According to r²SCAN+rVV10, C16H28Cl2Pt (P-1) has an energy above hull of 69 meV/atom, a cohesive energy of 4.37 eV/atom, a density of 2.08 g/cm³ and a formation energy with spin-orbit coupling of -0.162 eV/atom.